First-principles data

GaPSe3S [P1, No. 1] was studied in r2SCAN+rVV10, where its C44 equals 29.7 GPa, its C55 equals 31.1 GPa, its C66 equals 15.9 GPa, its C14 equals 1.6 GPa, its C15 equals -3.4 GPa and its C16 equals -0.8 GPa.
Within r²SCAN, the (100) surface of Zr5Pd5Cu2Au8 [P2/c] is found to have a surface formation energy of 1.62 J/m².